Sr3Cu2Au4 (C2/m) by r2SCAN meta-GGA -> elastic constant (C11) 82.7 GPa, elastic constant (C12) 53.1 GPa, elastic constant (C13) 36.3 GPa, elastic constant (C22) 108 GPa, elastic constant (C23) 53.8 GPa, elastic constant (C33) 83.7 GPa
Ni2Be3Si (P-3m1) by DFT (PBEsol) -> shear modulus 79 GPa, Young's modulus 208 GPa
triclinic Mg2 Mn1 Nb1 O6 (No. 1) by r2SCAN+U -> quadrupole coupling size (Nb) 71.1 MHz, highest NQR line (Nb) 11.8 MHz
triclinic Ho2 O13 Te5 (No. 2) by HSE06 hybrid DFT (remark: 4f levels left out) -> calculated least direct gap 4.27 eV, calculated band gap with spin-orbit coupling 4.13 eV, calculated least direct gap with spin-orbit coupling 4.23 eV